When MnFe6Pt [Pmm2] is calculated with GGA-PBEsol, the volume of the conventional unit cell (8 atoms) is 93.70 Å³ and the volume per atom is 11.71 Å³.